DFT results

| Formula | Space group | Method | Result |
|---|---|---|---|
| tetragonal Zr2Ni9Sb | P4/mmm | r²SCAN | field gradient Vzz (Zr) 0.38 ×10²¹ V/m²; field gradient's asymmetry (Zr) 0.00; quadrupole coupling size (Zr) 1.63 MHz; highest NQR line (Zr) 0.490 MHz; field gradient Vzz (Sb) 3.62 ×10²¹ V/m²; field gradient's asymmetry (Sb) 0.00 |
| tetragonal V4MoMn5 | P4/mmm | r²SCAN | field gradient Vzz (Mo) 0.82 ×10²¹ V/m²; field gradient's asymmetry (Mo) 0.00; quadrupole coupling size (Mo) 0.437 MHz; highest NQR line (Mo) 0.131 MHz |
| tetragonal Ba2AgTeO6 | I4/m | r²SCAN | field gradient Vzz (Te) -9.88 ×10²¹ V/m²; field gradient's asymmetry (Te) 0.11 |
| MnZnGa | Cmcm | r²SCAN | field gradient Vzz (Mn) 4.32 ×10²¹ V/m²; field gradient's asymmetry (Mn) 0.11; quadrupole coupling size (Mn) 34.5 MHz; highest NQR line (Mn) 10.3 MHz; field gradient Vzz (Zn) -0.96 ×10²¹ V/m²; field gradient's asymmetry (Zn) 0.23 |
| tetragonal Y2Pt4In3Ge | P-4m2 | r²SCAN | field gradient Vzz (Y) 8.41 ×10²¹ V/m²; field gradient's asymmetry (Y) 0.19; field gradient Vzz (Ge) -3.27 ×10²¹ V/m²; field gradient's asymmetry (Ge) 0.00; quadrupole coupling size (Ge) 15.5 MHz; highest NQR line (Ge) 2.59 MHz |
| monoclinic Rb3ThBr7 | Cm | r2SCAN+rVV10 | field gradient Vzz (Th) -7.37 ×10²¹ V/m²; field gradient's asymmetry (Th) 0.40; quadrupole coupling size (Th) 554 MHz; highest NQR line (Th) 161 MHz |
| monoclinic K2GeSi6O15 | Cc | r²SCAN | field gradient Vzz (Ge) 1.19 ×10²¹ V/m²; field gradient's asymmetry (Ge) 0.80; quadrupole coupling size (Ge) 5.66 MHz; highest NQR line (Ge) 0.892 MHz |
| monoclinic C11H11NO4 | P21 | r2SCAN+rVV10 | field gradient Vzz (N) -8.58 ×10²¹ V/m²; field gradient's asymmetry (N) 0.26; quadrupole coupling size (N) 4.24 MHz; highest NQR line (N) 3.46 MHz |
| monoclinic CoNi5Pt2 | C2/m | r²SCAN | field gradient Vzz (Co) 0.66 ×10²¹ V/m²; quadrupole coupling size (Co) 6.74 MHz; highest NQR line (Co) 1.42 MHz |
| orthorhombic Mg2PdBi | Pmma | r²SCAN | field gradient Vzz (Pd) -2.58 ×10²¹ V/m²; field gradient's asymmetry (Pd) 0.55; quadrupole coupling size (Pd) 41.1 MHz; highest NQR line (Pd) 11.7 MHz; field gradient Vzz (Bi) 35.2 ×10²¹ V/m²; field gradient's asymmetry (Bi) 0.97 |
| cubic Mg4B6O13 | I-43m | r²SCAN | field gradient Vzz (Mg) -1.78 ×10²¹ V/m²; field gradient's asymmetry (Mg) 0.00; quadrupole coupling size (Mg) 8.58 MHz; highest NQR line (Mg) 2.57 MHz; field gradient Vzz (B) -0.147 ×10²¹ V/m²; field gradient's asymmetry (B) 0.00 |
| NiPd3Ge2 | Ibam | r²SCAN | field gradient Vzz (Ni) 2.03 ×10²¹ V/m²; field gradient's asymmetry (Ni) 0.96; quadrupole coupling size (Ni) 7.94 MHz; highest NQR line (Ni) 4.54 MHz; field gradient Vzz (Ge) -5.58 ×10²¹ V/m²; field gradient's asymmetry (Ge) 0.10 |
| La6Bi3SbSe2 | C2/m | r2SCAN+rVV10 | field gradient Vzz (Sb) -2.16 ×10²¹ V/m²; field gradient's asymmetry (Sb) 0.13; quadrupole coupling size (Sb) 28.4 MHz; highest NQR line (Sb) 8.48 MHz; field gradient Vzz (Se) -1.42 ×10²¹ V/m²; field gradient's asymmetry (Se) 0.08 |
| LiCrV(P2O7)2 | P1 | r2SCAN+U | field gradient Vzz (Li) 0.148 ×10²¹ V/m²; field gradient's asymmetry (Li) 0.52; quadrupole coupling size (Li) 0.143 MHz; highest NQR line (Li) 0.075 MHz; field gradient Vzz (Cr) 1.91 ×10²¹ V/m²; field gradient's asymmetry (Cr) 0.74 |
| tetragonal Hf2VGe2 | P4/mbm | r²SCAN | field gradient Vzz (Hf) 5.22 ×10²¹ V/m²; field gradient's asymmetry (Hf) 0.08; quadrupole coupling size (Hf) 425 MHz; highest NQR line (Hf) 91.1 MHz; field gradient Vzz (V) -0.71 ×10²¹ V/m²; field gradient's asymmetry (V) 0.74 |
| tetragonal Sc5MgZn4 | P4/mmm | r²SCAN | field gradient Vzz (Mg) -0.14 ×10²¹ V/m²; field gradient's asymmetry (Mg) 0.00; quadrupole coupling size (Mg) 0.673 MHz; highest NQR line (Mg) 0.202 MHz |